Calculated properties

Neutral Vac(Al) (site 4 of 9) in Pt₅NiAl₉ [P3m1] (simulation box of 45 atoms) was studied in r2SCAN+rVV10 (remark: doubtful), where its density of states within about 0.4 eV of the Fermi level equals 0.229 states/eV per atom.

Within r²SCAN, In₂Ga₃O₇ [R3̄m] is found to have a width of the clear window above the lowest plasmon of 3.41 eV, a width of the hyperbolic range of photon energy of 0.17 eV, a chroma C* of 31, a lightness L* of 15, a redness a* of 29 and a yellowness b* of -13.